With vdW-DF2, we obtain for ScCu₂Co in P4/mmm (lattice parameters set to ScIr₂Co values) an electronic density of states near the Fermi level (within about 0.2 eV) of 0.439 states/eV per atom, an average vF of 3.458 10⁵ m/s and a largest on-site spin moment of 0.000 μ_B.